Computed values

Calculations on Ra2LuAsO6 (space group Fm-3m) with r²SCAN yield a unit cell volume (40 atoms) of 560.4 Å³.
With r²SCAN, we obtain for the indium osmium vanadium oxide In7OsV8O32 (space group C2/m) a volume of the unit cell (96 atoms) of 1286 Å³.
Calculations on In23NbSb8S48 (space group Pm) with HSEsol yield a cell volume of 1834 Å³ and a number of atoms in the cell of 80.
With r²SCAN, we obtain for Cs2UO2Cl4 (space group C2/m) a conventional cell volume (18 atoms) of 535.0 Å³ and a volume per atom of 29.72 Å³.
With r²SCAN, we obtain for Lu3Co2In4 (space group P-6) a unit cell volume (9 atoms) of 185.8 Å³.
Calculations on MoSSe (space group P63mc) with PET-OMAD-S+D3(BJ) (machine-learned potential) yield a volume of the conventional unit cell of 104.4 Å³ and a number of formula units Z of 2.
With r2SCAN+rVV10, we obtain for C26H28CoN2O10 (space group P-1) a volume of the unit cell (Z = 1) of 575.5 Å³.
Calculations on the strontium lead phosphide SrPbP (space group P4/nmm) with r2SCAN+SOC yield a conventional cell volume (Z = 2) of 180.6 Å³.
With GGA-PBE, we obtain for antifluorite Na2S a unit cell volume (Z = 4) of 282.4 Å³.
Calculations on InSbTe3 (space group R3m) with PBE+D3(BJ) yield a unit cell volume (hexagonal axes) of 461.9 Å³ and a number of formula units Z of 3.
With r²SCAN, we obtain for Cu2HgSnSeS3 (space group Cm) a unit cell volume of 353.9 Å³ and a number of atoms in the cell of 16.
Calculations on the titanium vanadium oxide Ti3VO6 (space group R3) with GGA-PBEsol yield a cell volume (hexagonal axes, 30 atoms) of 302.3 Å³ and a volume per atom of 10.08 Å³.
With r²SCAN, we obtain for In4P2BiSb (space group Cm) a cell volume V of 496.3 Å³ and a number of formula units Z of 2.
With GGA-PBEsol, we obtain for the manganese zinc telluride Mn2ZnTe3 (space group P-3m1) a volume of the unit cell (6 atoms) of 131.4 Å³.
With r2SCAN+U, we obtain for CuMn(PO4)2 (space group P21/m) a unit-cell volume (Z = 2) of 291.4 Å³.
Calculations on the copper rhenium oxide Cu3Re2O9 (space group P21/m) with r²SCAN yield a unit-cell volume (28 atoms) of 405.7 Å³.